{"compound": "tetragonal Au3Ca5", "space_group": "I4/mcm", "method": "r²SCAN", "interband imaginary permittivity ε″ at 3 eV": 1.8, "interband imaginary permittivity ε″ at 5 eV": 4.7}
{"compound": "ScZrRhZn", "space_group": "P4mm", "method": "r²SCAN", "interband imaginary permittivity ε″ at 0.5 eV": 31, "interband imaginary permittivity ε″ at 0.75 eV": 28, "interband imaginary permittivity ε″ at 1 eV": 32, "interband imaginary permittivity ε″ at 1.25 eV": 37, "interband imaginary permittivity ε″ at 1.5 eV": 26, "interband imaginary permittivity ε″ at 2 eV": 21}
{"compound": "hexagonal Al3ZnAg2", "space_group": "P6_3/mmc", "method": "r²SCAN", "interband imaginary permittivity ε″ at 3 eV": 12, "interband imaginary permittivity ε″ at 5 eV": 3.0}
{"compound": "YPt2Al2", "space_group": "I4/mmm", "method": "r²SCAN", "interband imaginary permittivity ε″ at 3 eV": 5.9, "interband imaginary permittivity ε″ at 5 eV": 6.2}
{"compound": "hexagonal NbTiCAs", "space_group": "P6_3mc", "method": "r²SCAN", "interband imaginary permittivity ε″ at 3 eV": 14, "interband imaginary permittivity ε″ at 5 eV": 10}
{"compound": "tetragonal Au4Lu", "space_group": "I4/m", "method": "r²SCAN", "interband imaginary permittivity ε″ at 0.5 eV": 12, "interband imaginary permittivity ε″ at 0.75 eV": 10, "interband imaginary permittivity ε″ at 1 eV": 16, "interband imaginary permittivity ε″ at 1.25 eV": 30, "interband imaginary permittivity ε″ at 1.5 eV": 37, "interband imaginary permittivity ε″ at 2 eV": 24}
{"compound": "cubic AuPdSrBa", "space_group": "F-43m", "method": "r²SCAN", "interband imaginary permittivity ε″ at 3 eV": 8.1, "interband imaginary permittivity ε″ at 5 eV": 4.9}
{"compound": "NiIrSe4", "space_group": "P2/m", "method": "r2SCAN+rVV10", "interband imaginary permittivity ε″ at 0.5 eV": 42, "interband imaginary permittivity ε″ at 0.75 eV": 33, "interband imaginary permittivity ε″ at 1 eV": 36, "interband imaginary permittivity ε″ at 1.25 eV": 29, "interband imaginary permittivity ε″ at 1.5 eV": 23, "interband imaginary permittivity ε″ at 2 eV": 19}
{"compound": "orthorhombic Cu3PtPd4", "space_group": "Pmma", "method": "r²SCAN", "interband imaginary permittivity ε″ at 3 eV": 10, "interband imaginary permittivity ε″ at 5 eV": 5.5}
{"compound": "trigonal Ta10Ge6C", "space_group": "P-31m", "method": "r²SCAN", "interband imaginary permittivity ε″ at 0.5 eV": 73, "interband imaginary permittivity ε″ at 0.75 eV": 53, "interband imaginary permittivity ε″ at 1 eV": 41, "interband imaginary permittivity ε″ at 1.25 eV": 34, "interband imaginary permittivity ε″ at 1.5 eV": 27, "interband imaginary permittivity ε″ at 2 eV": 24}
{"compound": "hexagonal ordered RbZnSb0.5As0.5", "space_group": "P-6m2", "method": "r2SCAN+rVV10", "interband imaginary permittivity ε″ at 0.5 eV": 0.13, "interband imaginary permittivity ε″ at 0.75 eV": 0.99, "interband imaginary permittivity ε″ at 1 eV": 3.1, "interband imaginary permittivity ε″ at 1.25 eV": 2.3, "interband imaginary permittivity ε″ at 1.5 eV": 2.4, "interband imaginary permittivity ε″ at 2 eV": 5.0}
{"compound": "hexagonal Ni5Eu", "space_group": "P6/mmm", "method": "r²SCAN", "interband imaginary permittivity ε″ at 0.5 eV": 76, "interband imaginary permittivity ε″ at 0.75 eV": 39, "interband imaginary permittivity ε″ at 1 eV": 37, "interband imaginary permittivity ε″ at 1.25 eV": 32, "interband imaginary permittivity ε″ at 1.5 eV": 26, "interband imaginary permittivity ε″ at 2 eV": 22}
{"compound": "tetragonal Pt2PdV", "space_group": "I4/mmm", "method": "r²SCAN", "interband imaginary permittivity ε″ at 0.5 eV": 57, "interband imaginary permittivity ε″ at 0.75 eV": 62, "interband imaginary permittivity ε″ at 1 eV": 54, "interband imaginary permittivity ε″ at 1.25 eV": 60, "interband imaginary permittivity ε″ at 1.5 eV": 48, "interband imaginary permittivity ε″ at 2 eV": 33}
{"compound": "monoclinic Ag2SbAsTe4", "space_group": "P2/m", "method": "r2SCAN+rVV10", "interband imaginary permittivity ε″ at 0.5 eV": 14, "interband imaginary permittivity ε″ at 0.75 eV": 8.7, "interband imaginary permittivity ε″ at 1 eV": 23, "interband imaginary permittivity ε″ at 1.25 eV": 47, "interband imaginary permittivity ε″ at 1.5 eV": 55, "interband imaginary permittivity ε″ at 2 eV": 71}
{"compound": "orthorhombic Bi2ZnCa2", "space_group": "Ibam", "method": "r2SCAN+rVV10", "interband imaginary permittivity ε″ at 3 eV": 18, "interband imaginary permittivity ε″ at 5 eV": 7.9}
{"compound": "SrIr6SiAs3", "space_group": "P-6m2", "method": "r²SCAN", "interband imaginary permittivity ε″ at 3 eV": 19, "interband imaginary permittivity ε″ at 5 eV": 10}
{"compound": "tetragonal InPd9Ti2", "space_group": "P4/mmm", "method": "r²SCAN", "interband imaginary permittivity ε″ at 0.5 eV": 31, "interband imaginary permittivity ε″ at 0.75 eV": 24, "interband imaginary permittivity ε″ at 1 eV": 32, "interband imaginary permittivity ε″ at 1.25 eV": 40, "interband imaginary permittivity ε″ at 1.5 eV": 53, "interband imaginary permittivity ε″ at 2 eV": 42}
{"compound": "cubic GaPtLi2", "space_group": "F-43m", "method": "r²SCAN", "interband imaginary permittivity ε″ at 3 eV": 5.0, "interband imaginary permittivity ε″ at 5 eV": 3.9}
{"compound": "rhombohedral Pt2La3", "space_group": "R-3", "method": "r²SCAN", "interband imaginary permittivity ε″ at 3 eV": 7.5, "interband imaginary permittivity ε″ at 5 eV": 7.8}
{"compound": "trigonal In2Pt3NiLa2", "space_group": "P3m1", "method": "r²SCAN", "interband imaginary permittivity ε″ at 3 eV": 9.5, "interband imaginary permittivity ε″ at 5 eV": 8.0}
{"compound": "orthorhombic Al2ZnLa8", "space_group": "Immm", "method": "r²SCAN", "interband imaginary permittivity ε″ at 3 eV": 9.3, "interband imaginary permittivity ε″ at 5 eV": 4.8}
{"compound": "tetragonal Ga2Rh4NiMn", "space_group": "P4/mmm", "method": "r²SCAN", "interband imaginary permittivity ε″ at 0.5 eV": 14, "interband imaginary permittivity ε″ at 0.75 eV": 21, "interband imaginary permittivity ε″ at 1 eV": 30, "interband imaginary permittivity ε″ at 1.25 eV": 37, "interband imaginary permittivity ε″ at 1.5 eV": 32, "interband imaginary permittivity ε″ at 2 eV": 24}
{"compound": "Zr6AlP2", "space_group": "P-62m", "method": "r²SCAN", "interband imaginary permittivity ε″ at 0.5 eV": 42, "interband imaginary permittivity ε″ at 0.75 eV": 28, "interband imaginary permittivity ε″ at 1 eV": 31, "interband imaginary permittivity ε″ at 1.25 eV": 40, "interband imaginary permittivity ε″ at 1.5 eV": 39, "interband imaginary permittivity ε″ at 2 eV": 25}
{"compound": "cubic RhNi8S8", "space_group": "Fm-3m", "method": "r²SCAN", "interband imaginary permittivity ε″ at 3 eV": 8.5, "interband imaginary permittivity ε″ at 5 eV": 4.5}